Calculated properties

1. Al3PAsSb (space group P3m1): DFT (r2SCAN) cell volume V 144.7 Å³, number of formula units Z 1, volume per atom 24.12 Å³
2. Mg$_{4}$KAs$_{3}$ (space group P4/mmm, tetragonal): AM05 cell volume V 205.8 Å³, number of atoms in the cell 8, volume per atom 25.73 Å³
3. Pd$_{2}$Pt (space group I4/mmm, tetragonal): EAM (force field) cell volume V (Z = 2) 88.10 Å³, volume per atom 14.68 Å³
4. Heusler SnPt$_{2}$Sc: DFT (r2SCAN) cell volume V (16 atoms) 283.5 Å³
5. Ga$_{4}$AlP$_{2}$Bi$_{3}$ (space group R3m, rhombohedral): DFT (r2SCAN) cell volume V (hexagonal axes, Z = 3) 809.3 Å³
6. V$_{3}$NbO$_{8}$ (space group Amm2, orthorhombic): r2SCAN+U cell volume V 252.0 Å³, number of formula units Z 2
7. AgRhSrP (space group P4/nmm, tetragonal): DFT (r2SCAN) cell volume V 171.0 Å³, number of formula units Z 2
8. Ti$_{5}$ZrO$_{6}$ (space group P-6, hexagonal): MACE-MPA-0 (machine-learned potential) cell volume V 129.8 Å³, number of formula units Z 1
9. SnPbMgS$_{3}$ (space group P3m1, trigonal): BEEF-vdW cell volume V 142.9 Å³, number of formula units Z 1, volume per atom 23.82 Å³
10. ZrSi$_{4}$CGe$_{4}$ (space group R3m, rhombohedral): DFT (PBEsol) cell volume V (hexagonal axes) 593.6 Å³, number of atoms in the cell 30
11. NiLiF$_{2}$ (space group I4$_{1}$/amd, tetragonal): r2SCAN+U cell volume V 161.0 Å³, number of atoms in the cell 16
12. platinum: GFN1-xTB (tight binding) cell volume V 69.28 Å³, number of atoms in the cell 4, volume per atom 17.32 Å³
13. PbNi$_{2}$Sc (space group Fm-3m, cubic): DFT (r2SCAN) cell volume V (16 atoms) 250.7 Å³, volume per atom 15.67 Å³
14. HfSc$_{2}$N (space group Immm, orthorhombic): PET-OMat-S (machine-learned potential) cell volume V 144.4 Å³, number of atoms in the cell 8
15. KTO (space group Amm2, orthorhombic): WC cell volume V 127.2 Å³, number of atoms in the cell 10
16. FeSi-type ruthenium monosilicide: DFT (PBEsol) cell volume V 103.2 Å³, number of atoms in the cell 8, volume per atom 12.90 Å³
17. Cd$_{4}$CuMnSc$_{2}$ (space group Amm2, orthorhombic): DFT (PBEsol) cell volume V 299.1 Å³, number of atoms in the cell 16
18. sulvanite (VCu$_{3}$S$_{4}$): DFT (PBE) cell volume V (Z = 1) 160.6 Å³, volume per atom 20.07 Å³
19. Ni$_{5}$MnSb (space group P4/mmm, tetragonal): DFT (r2SCAN) cell volume V 91.42 Å³, number of formula units Z 1
20. BaRh2Ge2 (space group I4/mmm): DFT (r2SCAN) cell volume V 213.8 Å³, number of formula units Z 2, volume per atom 21.38 Å³
21. Zr$_{2}$Ag (space group I4/mmm, tetragonal): DFT (PBEsol) cell volume V (6 atoms) 123.4 Å³
22. NiFe (space group Pm-3m, cubic): vdW-DF-cx cell volume V (Z = 1) 22.42 Å³
23. NpNa$_{2}$RbI$_{6}$ (space group R3, rhombohedral): r2SCAN+U cell volume V (hexagonal axes, 30 atoms) 1328 Å³, volume per atom 44.25 Å³
24. ZnCdSeTe (space group Pmm2, orthorhombic): Stillinger-Weber (force field) cell volume V 112.0 Å³, number of formula units Z 1